Computed values

wurtzite InP, antisite In on the P sublattice (InP) / r²SCAN+rVV10 with HSE06 band edges / (1+/2+) defect level above the top of the valence band 0.14 eV / (1+/2+) defect level below the bottom of the conduction band 1.34 eV / (0/1+) defect level above the top of the valence band 0.55 eV / (0/1+) defect level below the bottom of the conduction band 0.93 eV / (1−/0) defect level above the top of the valence band 0.88 eV / (1−/0) defect level below the bottom of the conduction band 0.60 eV